First-principles data

With r²SCAN, we obtain for orthorhombic SrAu2Ga [Pnma, no. 62] a states at the Fermi level per eV per atom of its element (Sr 4d) of 0.25, a states at the Fermi level per eV per atom of its element (Au 5d) of 0.043, a states at the Fermi level per eV per atom of its element (Ga 4s) of 0.027 and a states at the Fermi level per eV per atom of its element (Ga 4p) of 0.34.
Calculations on a neodymium-for-calcium substitution (Nd_Ca) in orthorhombic KCaF3 [Pnma, no. 62] with r2SCAN with HSE06 band edges (remark: 4f levels left out) yield a transition level above valence band (+1/0) of 8.05 eV, a transition level below conduction band (+1/0) of 0.91 eV, a transition level above valence band (0/-1) of 8.51 eV and a transition level below conduction band (0/-1) of 0.45 eV.
Calculations on cubic YPt4Zn [F-43m, no. 216] with r²SCAN yield a plasma frequency of 4.28 eV, a rms Fermi velocity of 6.08 ×10⁵ m/s and a resistivity times mean free path of 16.7 ×10⁻¹⁶ Ω m².
Calculations on hexagonal Ca6AlN5 [P6_3/mcm, no. 193] with r2SCAN shifted to the HSE06 gap yield a refractive index at 589 nm (across c) of 2.51 and a refractive index at 589 nm (along c) of 2.34.